- BaNiBiO6 (space group P312, #149): SevenNet-0 (machine-learned potential) minimum optical phonon frequency ω_min at the Γ point (imaginary modes negative) 86.56 cm-1
- Hf2ZrS3Se3 (space group P3m1, #156), pressurized to 2 GPa: rVV10 minimum optical phonon frequency ω_min at the Γ point (imaginary modes negative) 24.49 cm-1
- VPd3 (space group Pm-3m), +0.75% uniaxial strain along [111]: PBEsol (remark: not the ground state) minimum optical phonon frequency ω_min at the Γ point (imaginary modes negative) 138.3 cm-1
- GeS2 (germanium disulfide) (space group I-42d, #122), uniaxially strained by +2.4% along [110], zero transverse strain: MACE-MPA-0 (machine-learned potential) minimum optical phonon frequency ω_min at the Γ point (imaginary modes negative) 83.54 cm-1
- Ca2NiCu (space group Amm2, #38): HSE06 minimum optical phonon frequency ω_min at the Γ point (imaginary modes negative) 121.1 cm-1
- CTe2 (space group Cmce), at 3 GPa: HSE06+D3(BJ) minimum optical phonon frequency ω_min at the Γ point (imaginary modes negative) 40.69 cm-1
- CoPt3Ni3 (space group R3m): PET-OMat-S (machine-learned potential) minimum optical phonon frequency ω_min at the Γ point (imaginary modes negative) 42.64 cm-1
- SrO3 (space group Aea2, #41): r²SCAN minimum optical phonon frequency ω_min at the Γ point (imaginary modes negative) 62.28 cm-1
- Zr3In (space group P6_3/mmc, #194): HSE06 minimum optical phonon frequency ω_min at the Γ point (imaginary modes negative) 101.3 cm-1
- Ga5AlP4Sb2 (space group Pmm2): MACE-MPA-0 (machine-learned potential) minimum optical phonon frequency ω_min at the Γ point (imaginary modes negative) 52.29 cm-1
- RbPtO6Cl (space group P312, #149), uniaxial strain ∥ [0001]: +1%: PBEsol minimum optical phonon frequency ω_min at the Γ point (imaginary modes negative) 61.93 cm-1, mean high-frequency relative permittivity 4.957, static refractive index n(0) averaged over directions 2.226, birefringence Δn (n_e − n_o) -0.850
- D022 tantalum trialuminide: PBEsol+SOC minimum optical phonon frequency ω_min at the Γ point (imaginary modes negative) 162.8 cm-1
- CrTe2 (chromium ditelluride) (space group Pa-3, #205): SevenNet-l3i5 (machine-learned potential) minimum optical phonon frequency ω_min at the Γ point (imaginary modes negative) 69.67 cm-1
- ZrAuGa (space group F-43m, #216): r²SCAN minimum optical phonon frequency ω_min at the Γ point (imaginary modes negative) 164.7 cm-1, lattice thermal conductivity (κ_xx + κ_yy + κ_zz)/3 at 300 K 15.43 W m-1 K-1, isotropic average of the lattice thermal conductivity tensor at 300 K in the absence of isotopic disorder 15.63 W m-1 K-1
- HfSnSe2Te2 (space group P3m1): rVV10 minimum optical phonon frequency ω_min at the Γ point (imaginary modes negative) 17.55 cm-1
- LaGeAl3 (space group I4mm, #107): PBEsol minimum optical phonon frequency ω_min at the Γ point (imaginary modes negative) 107.5 cm-1, phonon-induced electrical resistivity parallel to the basal plane at 300 K 25.96 micro-ohm cm, ρ_ph(300 K) along c 16.51 micro-ohm cm, e-ph coupling constant 0.422, average distance an electron travels between collisions at 300 K 8.322 nm
- MgIrRhAl (space group F-43m, #216): rev-vdW-DF2 minimum optical phonon frequency ω_min at the Γ point (imaginary modes negative) 173.8 cm-1
- Sn7Ge (space group Cm), at 2 GPa: r²SCAN minimum optical phonon frequency ω_min at the Γ point (imaginary modes negative) 27.23 cm-1
- Li4AgAu3Se4 (space group C2/m, #12), in the Li4AgAu3S4 lattice: PBEsol minimum optical phonon frequency ω_min at the Γ point (imaginary modes negative) -38.98 cm-1
- Sr2NiCuSb2 (space group P-6m2, #187), +2.4% (0001) biaxial strain, out-of-plane dimension fixed: MACE-MPA-0 (machine-learned potential) minimum optical phonon frequency ω_min at the Γ point (imaginary modes negative) 59.62 cm-1
- ScZrBi (space group I4/mmm): MACE-MPA-0 (machine-learned potential) minimum optical phonon frequency ω_min at the Γ point (imaginary modes negative) 60.69 cm-1
- Li2MgCdSb2 (space group P-4m2): PET-MAD-S 1.6+D3(BJ) (machine-learned potential) minimum optical phonon frequency ω_min at the Γ point (imaginary modes negative) 66.24 cm-1, lattice thermal conductivity (κ_xx + κ_yy + κ_zz)/3 at 300 K 4.366 W m-1 K-1, κ_ph(300 K) perpendicular to the c axis 4.777 W m-1 K-1, lattice thermal conductivity κ_L along c at 300 K 3.544 W m-1 K-1, isotropic average of the lattice thermal conductivity tensor at 300 K in the absence of isotopic disorder 4.454 W m-1 K-1
- NaGaSTe (space group Cc), on the lattice of AgGaSTe: PBEsol minimum optical phonon frequency ω_min at the Γ point (imaginary modes negative) 37.00 cm-1
- Ca2PdAu (space group Fm-3m, #225), biaxially strained by +0.5% in the (110) plane: PBEsol minimum optical phonon frequency ω_min at the Γ point (imaginary modes negative) 53.03 cm-1
- chalcopyrite copper aluminum ditelluride: PBEsol minimum optical phonon frequency ω_min at the Γ point (imaginary modes negative) 56.98 cm-1, lattice thermal conductivity (κ_xx + κ_yy + κ_zz)/3 at 300 K 12.29 W m-1 K-1, κ_ph(300 K) perpendicular to the c axis 12.44 W m-1 K-1, lattice thermal conductivity κ_L along c at 300 K 12.00 W m-1 K-1, isotropic average of the lattice thermal conductivity tensor at 300 K in the absence of isotopic disorder 12.60 W m-1 K-1 [expt.: thermal conductivity = 3.2 W/(m K) (chalcopyrite)]
- RuPb2 (space group I4/mcm, #140), pressurized to 6 GPa: HSE06 minimum optical phonon frequency ω_min at the Γ point (imaginary modes negative) 69.34 cm-1
- In2AlGaB2N6 (space group P1), at 1.5 GPa: PBEsol minimum optical phonon frequency ω_min at the Γ point (imaginary modes negative) 116.7 cm-1, mean high-frequency relative permittivity 5.914, static refractive index n(0) averaged over directions 2.432
- Ga2NSb (space group Cm): PBEsol minimum optical phonon frequency ω_min at the Γ point (imaginary modes negative) 47.52 cm-1
- In4Al3N7 (space group R3m): PBEsol minimum optical phonon frequency ω_min at the Γ point (imaginary modes negative) 45.47 cm-1
- ordered Cd0.75Zn0.25S0.25Te0.75 (space group R3m, #160), biaxially strained by +3% in the (11-20) plane: Stillinger-Weber (force field) minimum optical phonon frequency ω_min at the Γ point (imaginary modes negative) 38.57 cm-1
- delafossite silver indium oxide, uniaxially strained by +2% along [11-20], zero transverse strain: SOGGA minimum optical phonon frequency ω_min at the Γ point (imaginary modes negative) 84.37 cm-1
- CdSbO2I (space group P21/m): HSE06 minimum optical phonon frequency ω_min at the Γ point (imaginary modes negative) 40.49 cm-1